Simulation summary

Within r²SCAN, CuAl₅ [P4/mmm, no. 123] is found to have a worst-axis ρ0λ of 7.78 ×10⁻¹⁶ Ω m².

Within r²SCAN+rVV10, AgTa₂F₁₂ [P-1, no. 2] is found to have an elastic constant C44 of 11.7 GPa, an elastic constant C55 of 17.8 GPa, an elastic constant C66 of 4.8 GPa, an elastic constant C14 of -2.7 GPa, an elastic constant C15 of -3.3 GPa and an elastic constant C16 of 0.4 GPa.

Within r²SCAN + SOC, K₆LiFe₂₄S₂₆Cl [Pmm2, no. 25] is found to have a magnetocrystalline anisotropy constant of 0.13 MJ/m³ and a magnetic anisotropy ΔE of 0.040 meV per magnetic atom.

V₆PtCd [Pm-3, no. 200] (fixed V₆PtIn cell) was studied in GGA-PBEsol (remark: doubtful), where its electron-phonon coupling parameter equals 0.764 and its electron mean free path at 300 K equals 1.292 nm.